DFT results

Calculations on hole carriers in Hg2Se4Sn in I-4 with HSE06 + spin-orbit coupling yield an absolute Seebeck coefficient S(T = 300 K) at doping level N = 1e+18 cm⁻³ of 414 μV/K, an absolute Seebeck coefficient S(T = 300 K) at doping level N = 1e+19 cm⁻³ of 241 μV/K, an absolute Seebeck coefficient S(T = 300 K) at doping level N = 1e+20 cm⁻³ of 126 μV/K and an absolute Seebeck coefficient S(T = 300 K) at doping level N = 1e+21 cm⁻³ of 48 μV/K. With r²SCAN + spin-orbit coupling, we obtain for mobile electrons in Sc2Te3 in C2/m (remark: The undoped crystal's own electrons and holes change the coefficient by 10 μV/K or more up to 10²⁰ per cm³ at 300 K, up to 10²⁰ at 600 K and up to 10²⁰ at 900 K, and the second set's often at heavier doping and lower temperature too. Those values hang on the overlap, and on giving electrons and holes the same relaxation time. r2SCAN can close a real gap. HSE06 gives these bands a gap of 0.22 eV) a largest ratio of power factor to scattering time at 300 K of 10 ×10¹⁰ W/(m K² s), a largest ratio of power factor to scattering time at 600 K of 25 ×10¹⁰ W/(m K² s) and a largest ratio of power factor to scattering time at 900 K of 37 ×10¹⁰ W/(m K² s). With r2SCAN, we obtain for B2Rh5Sc3 in P4/mbm a partial DOS of Sc 3d states at E_F per eV and Sc atom of 0.32, a partial DOS of Rh 4d states at E_F per eV and Rh atom of 0.29 and a partial DOS of B 2p states at E_F per eV and B atom of 0.23. With r²SCAN+rVV10, we obtain for P3121 GeO2(10-10) on Cm ScAl3N4(010) [wurtzite (11-20)] a minimum interfacial distance of 1.81 angstrom and an interface dipole barrier of 2.16 eV.